Calculated properties

Calculations on a Li atom occupying a Mg lattice site in β-MgMoO$_4$ (Wyckoff site 4g, x = 0, y = 0.18, z = 0) with r2SCAN with HSE06 band edges yield a transition level above valence band (0/-1) of 1.38 eV and a transition level below conduction band (0/-1) of 3.82 eV.
With PBE0, we obtain for a S atom occupying an O lattice site adjacent to a C atom occupying an O lattice site in beta-Ga$_2$O$_3$ (remark: at or just beyond a band edge in HSE06) a transition level above valence band (0/-2) of 4.81 eV and a transition level below conduction band (0/-2) of 0.09 eV.
Calculations on a native Al interstitial in orthorhombic perovskite ScAlO$_3$ with hybrid DFT (HSE06) (remark: further charges may be stable) yield a transition level above valence band (+3/+2) of 4.77 eV, a transition level below conduction band (+3/+2) of 1.81 eV, a transition level above valence band (+2/+1) of 5.72 eV and a transition level below conduction band (+2/+1) of 0.85 eV.
With r2SCAN with HSE06 band edges, we obtain for a Zr atom occupying an Y lattice site in RbYO$_2$ (#166) (remark: further charges may be stable) a transition level above valence band (+1/0) of 4.60 eV and a transition level below conduction band (+1/0) of 0.56 eV.
With hybrid DFT (HSE06), we obtain for a S vacancy in YAuS$_2$ (#166) a transition level above valence band (+2/0) of 0.64 eV and a transition level below conduction band (+2/0) of 2.12 eV.
With hybrid DFT (HSE06), we obtain for Ti on Ta's site in MgTa2O6 (P42/mnm) (remark: further charges may be stable) a transition level above valence band (0/-1) of 0.53 eV, a transition level below conduction band (0/-1) of 3.88 eV, a transition level above valence band (-1/-2) of 3.85 eV and a transition level below conduction band (-1/-2) of 0.55 eV.
Calculations on interstitial H in NdOCl (#129) with DD-RSH-CAM (remark: 4f levels left out) yield a transition level above valence band (+1/-1) of 4.90 eV and a transition level below conduction band (+1/-1) of 2.34 eV.
Calculations on an Er atom occupying a Cd lattice site in Cd$_2$ZnS$_3$ (#44) with r2SCAN with HSE06 band edges (remark: 4f levels left out) yield a transition level above valence band (+1/0) of 2.34 eV and a transition level below conduction band (+1/0) of 0.03 eV.
With PBE0, we obtain for a Ta atom occupying a Hf lattice site adjacent to a F atom occupying an O lattice site in ordered Hf$_{0.5}$Zr$_{0.5}$O$_2$ (#7) (ordered mixed crystal) a transition level above valence band (+2/+1) of 4.82 eV and a transition level above valence band (+1/-2) of 5.29 eV.
With r2SCAN with HSE06 band edges, we obtain for Ba on Zn's site in Ba2ZnN2 (I4/mmm) a transition level above valence band (+1/0) of 0.55 eV and a transition level below conduction band (+1/0) of 0.73 eV.
Calculations on a Ga-on-Sr antisite defect in SrGaAlS$_4$ (#125) with hybrid DFT (HSE06) yield a transition level above valence band (+1/-1) of 1.37 eV and a transition level below conduction band (+1/-1) of 2.37 eV.
With hybrid DFT (HSE06), we obtain for interstitial W in cubic Dy$_2$O$_3$ (remark: further charges may be stable; 4f levels left out) a transition level above valence band (+5/+4) of 1.66 eV, a transition level below conduction band (+5/+4) of 3.83 eV, a transition level above valence band (+4/+3) of 1.90 eV, a transition level below conduction band (+4/+3) of 3.58 eV and a transition level above valence band (+3/+2) of 3.16 eV.